PtAgCuAl in Pmmm by WC → volume of the conventional unit cell 57.26 Å³, number of formula units Z 1